Computed values

rhombohedral Ti₄Fe₃Co (space group R-3m, #166)
functional: r²SCAN
unit cell volume (hexagonal axes, Z = 3): 313.0 Å³

orthorhombic Ag₂S (space group P2₁2₁2₁, #19)
functional: r²SCAN
cell volume V: 219.3 Å³
number of atoms in the cell: 12